First-principles data

Pt2PbTe (P-6m2, No. 187)
functional: r2SCAN meta-GGA
magnetic moment: 0.00 μB per formula unit

Co4N (P-43m, No. 215)
functional: GGA-PBE
remark: doubtful; another spin order may be lower
net magnetic moment: 4.49 μB per formula unit

Ni2TlGaO5 (Cmcm, No. 63)
functional: PBE+U
total magnetic moment per formula unit: 0.00 μB

Fe3CoAl4 (P4/mmm, No. 123)
functional: r2SCAN meta-GGA
magnetic moment: 0.98 μB/formula unit

Mn2O3 (Fdd2, No. 43)
functional: r2SCAN+U+rVV10
total magnetic moment: 8.0 μB per formula unit

NiPdF4 (I41/a, No. 88)
functional: r2SCAN+U
total spin moment per formula unit: 0.00 μB

Zn3AsTe2 (Cc, No. 9)
functional: r2SCAN meta-GGA
magnetic moment: 0.00 μB/formula unit

GaI2Br (C2/m, No. 12)
functional: optB86b-vdW
total spin moment: 0.00 μB/formula unit

SrYPd6B (F-43m, No. 216)
functional: r2SCAN meta-GGA
total magnetic moment: 0.00 μB per formula unit

Y2AcSeS3 (Cmcm, No. 63)
functional: r2SCAN meta-GGA
net magnetic moment per formula unit: 0.00 μB

VCo2 (Immm, No. 71)
functional: AM05
remark: another spin order may be lower
net moment: 1.25 μB/formula unit

Mn3N (Cmmm, No. 65)
functional: r2SCAN meta-GGA
total magnetic moment: 0.2 μB per formula unit

ZnIn2SiP4 (I-42m, No. 121)
functional: r2SCAN+rVV10
total magnetic moment: 0.00 μB per formula unit

Tl4Ba3O5 (R-3m)
functional: r2SCAN+rVV10
net moment: 0.00 μB/formula unit

LiTlUSe3 (Cmcm)
functional: r2SCAN+rVV10
magnetic moment: 0.00 μB/formula unit

Ti3GaC2 (P63/mmc, No. 194)
functional: r2SCAN meta-GGA
total spin moment: 0.00 μB/formula unit

Ti4FeCo5Ga2 (Amm2)
functional: DFT-LDA
remark: another spin order may be lower
magnetic moment: 1.77 μB/formula unit

InGa7Sb8 (F-43m, No. 216)
functional: r2SCAN+rVV10
net magnetic moment per formula unit: 0.00 μB

Fe3PdN (Pm-3m, No. 221)
functional: GGA-PBEsol
magnetic moment: 7.95 μB per formula unit

NbV4Co (F-43m)
functional: DFT-LDA
remark: another spin order may be lower
magnetic moment per formula unit: 0.67 μB

Na2NiTiO4 (Pbcm)
functional: r2SCAN+U
magnetic moment: 0.00 μB/formula unit

Y3Si2 (P63mc, No. 186)
functional: r2SCAN meta-GGA
magnetic moment: 0.09 μB per formula unit

LaMnSbO6 (P312)
functional: HSE06 hybrid DFT
total spin moment: 0.00 μB per formula unit

Li3Fe2O6 (C2/m, No. 12)
functional: r2SCAN+U
net magnetic moment: 0.00 μB/formula unit